GeNa$_4$O$_4$ (P$\bar{1}$, no. 2) | DFT-r2SCAN | calculated E$_{gap}$ 3.6 eV
IrLi$_2$Na$_3$O$_6$ (C2/m, no. 12) | DFT-HSE06 | calculated E$_{gap}$ 0.6 eV
HgIn$_4$Pd (Fd$\bar{3}$m, no. 227) | DFT-r2SCAN | calculated E$_{gap}$ 0.0 eV
PdGaF7 (C2221) | r2SCAN+rVV10 | calculated E$_{gap}$ 0.5 eV
O$_2$Si (C2, no. 5) | DFT-HSE06 | calculated E$_{gap}$ 7.6 eV; vs experiment: O2Si (amorphous, fused silica): band gap 8.9 eV
Sr2MgTeO6 (C2/m) | DFT-HSE06 | calculated E$_{gap}$ 4.6 eV
V2P2O7 (C2/m) | DFT-HSE06 | calculated E$_{gap}$ 4.3 eV
Ar (Fm$\bar{3}$m, no. 225), under 4 GPa pressure | HSE06+D3 | calculated E$_{gap}$ 10.9 eV; vs experiment: Ar (solid, Fm-3m) at ambient pressure: band gap 14.17 eV (Wannier exciton series limit, exciton absorption spectra)
CHfSnZr (P6$_3$mc, no. 186) | DFT-r2SCAN | calculated E$_{gap}$ 0.0 eV
BaO$_3$Ti (Amm2, no. 38) | DD-r2SCANH | calculated E$_{gap}$ 4.0 eV; vs experiment: BaO3Ti (perovskite, P4mm): band gap 3.3 eV (approximate)
Cl$_{12}$FeMg$_5$ (C2/m, no. 12) | DFT-HSE06 | calculated E$_{gap}$ 3.8 eV
CdAlAsO (Pca21) | DFT-HSE06 | calculated E$_{gap}$ 1.1 eV